Simulation summary

GeTe3 (P4/mmm); G₀W₀@r2SCAN; τ_e at 2 eV (G₀W₀) 10.8 fs; electron inelastic mean free path λ at 2 eV in the G0W0 approximation 15.8 nm; electron inelastic mean free path λ at 5 eV in the G0W0 approximation 2.8 nm; quasihole lifetime at 2 eV from one-shot GW 9.4 fs; G0W0 hole inelastic mean free path at 2 eV 9.2 nm
double perovskite NbO6Sr2Yb, at 300 K; DFT-r2SCAN; a-axis lattice thermal conductivity 3.1 W m-1 K-1; κ_lat (b axis) 2.9 W m-1 K-1; lattice thermal conductivity along the c axis 3.1 W m-1 K-1
hexagonal zirconium titanium nitride Zr2TiN (P6_3/mmc), (0001) surface; DFT-r2SCAN; surface formation energy 2.10 J/m²
monoclinic FIOTl4 (P2_1/m); r2SCAN+rVV10; zz component of the O electric-field-gradient tensor in its principal axis system -1.67 ×10²¹ V/m²; asymmetry parameter η of the O EFG tensor 0.22; size of the O NMR quadrupolar coupling C_Q 1.03 MHz; highest pure quadrupole resonance frequency of oxygen 0.307 MHz; zz component of the I electric-field-gradient tensor in its principal axis system -9.12 ×10²¹ V/m²; asymmetry parameter η of the I EFG tensor 0.21